Computed values

Task: estimate the r2SCAN+rVV10 result for Co₂Se₂ICl (space group Pmm2).
Answer: magnitude of e²qQ/h at the Cl site 24.6 MHz and position of the highest-frequency peak in the chlorine NQR spectrum 12.6 MHz

Q: What does DFT (r2SCAN) give for Sr₂CaWO₆ (space group Pmmn)?
A: The magnitude of e²qQ/h at the Ca site is 1.04 MHz, the position of the highest-frequency peak in the calcium NQR spectrum is 0.202 MHz, the EFG V_zz (W) is 3.63 ×10²¹ V/m² and the (V_xx − V_yy)/V_zz at the W site is 0.56.

Q: What does DFT (r2SCAN) give for Au2MnGe (space group Pmma)?
A: The magnitude of e²qQ/h at the Ge site is 29.6 MHz and the position of the highest-frequency peak in the germanium NQR spectrum is 4.62 MHz.

Task: estimate the DFT (r2SCAN) result for α-NiS (space group P63/mmc).
Answer: magnitude of e²qQ/h at the S site 5.05 MHz and position of the highest-frequency peak in the sulfur NQR spectrum 2.52 MHz

Task: estimate the DFT (r2SCAN) result for Ba₂NbO₃N (space group Immm).
Answer: magnitude of e²qQ/h at the Nb site 100 MHz, position of the highest-frequency peak in the niobium NQR spectrum 15.9 MHz, EFG V_zz (N) -3.07 ×10²¹ V/m², (V_xx − V_yy)/V_zz at the N site 0.38, magnitude of e²qQ/h at the N site 1.52 MHz and position of the highest-frequency peak in the nitrogen NQR spectrum 1.29 MHz

Task: estimate the r2SCAN+rVV10 result for C5H11CoNO7S (space group P21).
Answer: magnitude of e²qQ/h at the Co site 119 MHz, position of the highest-frequency peak in the cobalt NQR spectrum 24.8 MHz, EFG V_zz (S) -25.4 ×10²¹ V/m², (V_xx − V_yy)/V_zz at the S site 0.66, magnitude of e²qQ/h at the S site 42.6 MHz and position of the highest-frequency peak in the sulfur NQR spectrum 22.8 MHz

Q: What does DFT (r2SCAN) give for TiCuSiP (space group P4/nmm)?
A: The magnitude of e²qQ/h at the Cu site is 11.7 MHz, the position of the highest-frequency peak in the copper NQR spectrum is 5.86 MHz, the EFG V_zz (Si) is -3.28 ×10²¹ V/m², the (V_xx − V_yy)/V_zz at the Si site is 0.00, the EFG V_zz (P) is 4.41 ×10²¹ V/m² and the (V_xx − V_yy)/V_zz at the P site is 0.00.

Q: What does DFT (r2SCAN) give for HfCrMn (space group Imma)?
A: The magnitude of e²qQ/h at the Cr site is 6.19 MHz, the position of the highest-frequency peak in the chromium NQR spectrum is 3.10 MHz, the EFG V_zz (Mn) is -1.40 ×10²¹ V/m², the (V_xx − V_yy)/V_zz at the Mn site is 0.37, the magnitude of e²qQ/h at the Mn site is 11.2 MHz and the position of the highest-frequency peak in the manganese NQR spectrum is 3.27 MHz.

Q: What does r2SCAN+U give for Na₃Fe(SO₄)₃ (space group R-3)?
A: The magnitude of e²qQ/h at the S site is 5.09 MHz and the position of the highest-frequency peak in the sulfur NQR spectrum is 2.90 MHz.

Task: estimate the DFT (r2SCAN) result for MgCo₄B₄ (space group P4₂/nmc).
Answer: magnitude of e²qQ/h at the Co site 13.7 MHz, position of the highest-frequency peak in the cobalt NQR spectrum 2.88 MHz, EFG V_zz (B) -0.63 ×10²¹ V/m², (V_xx − V_yy)/V_zz at the B site 0.71, magnitude of e²qQ/h at the B site 0.622 MHz and position of the highest-frequency peak in the boron NQR spectrum 0.336 MHz

Q: What does r2SCAN+rVV10 give for CsNa₂Bi (space group P-3m1)?
A: The magnitude of e²qQ/h at the Bi site is 41.1 MHz and the position of the highest-frequency peak in the bismuth NQR spectrum is 6.85 MHz.

Q: What does DFT (r2SCAN) give for NbV2Mo6 (space group P-1)?
A: The magnitude of e²qQ/h at the V site is 0.490 MHz and the position of the highest-frequency peak in the vanadium NQR spectrum is 0.103 MHz.